- In7Si (R3m): r2SCAN meta-GGA unit cell volume (hexagonal axes) 605.5 Å³, number of formula units Z 3
- AcPtAu (P-6m2): r2SCAN meta-GGA unit cell volume 76.08 Å³, number of atoms in the cell 3
- TiRu5Si4 (P4/mmm): r2SCAN meta-GGA unit cell volume 127.5 Å³, number of atoms in the cell 10
- α-PdSn2: HSEsol unit cell volume 1008 Å³, number of atoms in the cell 48, volume per atom 21.01 Å³